Calculated properties

We ran r2SCAN on NiAs-type TiSb in P63/mmc and found that its real dielectric function ε1(633 nm) is 9.6 and its imaginary part of the dielectric constant at a wavelength of 633 nm is 17.
When BPt2 in Fm-3m is calculated with r2SCAN, the real dielectric function ε1(633 nm) is -2.4 and the imaginary part of the dielectric constant at a wavelength of 633 nm is 18.
We ran r2SCAN on RuTa in Pmma and found that its real dielectric function ε1(633 nm) is 8.4 and its imaginary part of the dielectric constant at a wavelength of 633 nm is 29.
When Ba5O4 in I4/m is calculated with r2SCAN+rVV10, the real dielectric function ε1(633 nm) is 2.1 and the imaginary part of the dielectric constant at a wavelength of 633 nm is 0.84.
When Ca2Pd3ZnGe4 in P-4m2 is calculated with r2SCAN, the real dielectric function ε1(633 nm) is -10 and the imaginary part of the dielectric constant at a wavelength of 633 nm is 10.
When CuOZr3 in Cmcm is calculated with r2SCAN, the real dielectric function ε1(633 nm) is -1.2 and the imaginary part of the dielectric constant at a wavelength of 633 nm is 23.
When Hf2InZn in P4/mmm is calculated with r2SCAN, the real dielectric function ε1(633 nm) is -0.07 and the imaginary part of the dielectric constant at a wavelength of 633 nm is 15.
When Al2BaCu5 in Immm is calculated with r2SCAN, the real dielectric function ε1(633 nm) is -17 and the imaginary part of the dielectric constant at a wavelength of 633 nm is 9.4.
We ran r2SCAN on CNS2Sc4 in P-3m1 and found that its real dielectric function ε1(633 nm) is 11 and its imaginary part of the dielectric constant at a wavelength of 633 nm is 7.0.
When LaIrCu4 in Cmmm is calculated with r2SCAN, the real dielectric function ε1(633 nm) is -6.3 and the imaginary part of the dielectric constant at a wavelength of 633 nm is 32.
We ran r2SCAN on AsMnTi in P-62m and found that its real dielectric function ε1(633 nm) is 1.6 and its imaginary part of the dielectric constant at a wavelength of 633 nm is 21.
We ran r2SCAN on GeSc5Te4 in I4/m and found that its real dielectric function ε1(633 nm) is 7.8 and its imaginary part of the dielectric constant at a wavelength of 633 nm is 7.8.
When ordered TiTe0.5Se1.5 in Pm is calculated with r2SCAN+rVV10, the real dielectric function ε1(633 nm) is 1.4 and the imaginary part of the dielectric constant at a wavelength of 633 nm is 9.0.
When AsGaNi6 in P4/mmm is calculated with r2SCAN, the real dielectric function ε1(633 nm) is -16 and the imaginary part of the dielectric constant at a wavelength of 633 nm is 26.
When Ag2Au5Zn in I4/mmm is calculated with r2SCAN, the real dielectric function ε1(633 nm) is -16 and the imaginary part of the dielectric constant at a wavelength of 633 nm is 4.3.
When AgGaHf in P-6m2 is calculated with r2SCAN, the real dielectric function ε1(633 nm) is 3.3 and the imaginary part of the dielectric constant at a wavelength of 633 nm is 19.
We ran r2SCAN on B2V4Zr in Cmmm and found that its real dielectric function ε1(633 nm) is 3.0 and its imaginary part of the dielectric constant at a wavelength of 633 nm is 21.
We ran r2SCAN on Ag3Ba2Zn2 in C2/m and found that its real dielectric function ε1(633 nm) is -7.5 and its imaginary part of the dielectric constant at a wavelength of 633 nm is 14.
We ran r2SCAN+rVV10 on Pd2Te3Se in C2/m and found that its real dielectric function ε1(633 nm) is -4.7 and its imaginary part of the dielectric constant at a wavelength of 633 nm is 25.
We ran r2SCAN on Pt in Im-3m and found that its real dielectric function ε1(633 nm) is -26 and its imaginary part of the dielectric constant at a wavelength of 633 nm is 15.
We ran r2SCAN on Al5LaPtRh in Imm2 and found that its real dielectric function ε1(633 nm) is -1.3 and its imaginary part of the dielectric constant at a wavelength of 633 nm is 19.
When Ni2SnTm2 in P4/mbm is calculated with r2SCAN, the real dielectric function ε1(633 nm) is -2.0 and the imaginary part of the dielectric constant at a wavelength of 633 nm is 19.
We ran r2SCAN on AlCaCuMg in C2/m and found that its real dielectric function ε1(633 nm) is -14 and its imaginary part of the dielectric constant at a wavelength of 633 nm is 14.
We ran r2SCAN on NbPdPtTa in P4mm and found that its real dielectric function ε1(633 nm) is 3.8 and its imaginary part of the dielectric constant at a wavelength of 633 nm is 24.
When Ti4CrIn3 in P4/mmm is calculated with r2SCAN, the real dielectric function ε1(633 nm) is 4.4 and the imaginary part of the dielectric constant at a wavelength of 633 nm is 21.
We ran r2SCAN on LiPtAl2 in Fm-3m and found that its real dielectric function ε1(633 nm) is -5.4 and its imaginary part of the dielectric constant at a wavelength of 633 nm is 1.5.
When antiperovskite AlCLu3 in Pm-3m is calculated with r2SCAN, the real dielectric function ε1(633 nm) is 11 and the imaginary part of the dielectric constant at a wavelength of 633 nm is 13.
When YIrPdGe2 in I-4m2 is calculated with r2SCAN, the real dielectric function ε1(633 nm) is 0.18 and the imaginary part of the dielectric constant at a wavelength of 633 nm is 13.
When SmAg2In in Fm-3m is calculated with r2SCAN, the real dielectric function ε1(633 nm) is 2.1 and the imaginary part of the dielectric constant at a wavelength of 633 nm is 22.
When Au2Pd3Zr2 in C2/m is calculated with r2SCAN, the real dielectric function ε1(633 nm) is 8.0 and the imaginary part of the dielectric constant at a wavelength of 633 nm is 22.
We ran r2SCAN on Ca3YIn4 in P4/mmm and found that its real dielectric function ε1(633 nm) is -4.9 and its imaginary part of the dielectric constant at a wavelength of 633 nm is 21.
When Ag3Y in I4/mmm is calculated with r2SCAN, the real dielectric function ε1(633 nm) is -4.8 and the imaginary part of the dielectric constant at a wavelength of 633 nm is 9.7.